Computed values

[HSE] La8LuAgSi6O26 [P3]: calculated least direct gap = 5.68 eV
[an optimally tuned hybrid with spin-orbit coupling] cubic SrF2 [Fm-3m], on the r2SCAN structure: calculated least direct gap = 12.15 eV
[HSE] (NH4)6K3Mg7Ru2F27 [P-3, no. 147]: calculated least direct gap = 4.20 eV, calculated band gap with spin-orbit coupling = 4.06 eV, density = 3.02 g/cm³, energy above competing phases = 56 meV/atom
[HSE] ZrGeTe3 [Pnma, no. 62]: calculated least direct gap = 0.41 eV, calculated band gap with spin-orbit coupling = 0.26 eV, calculated least direct gap with spin-orbit coupling = 0.26 eV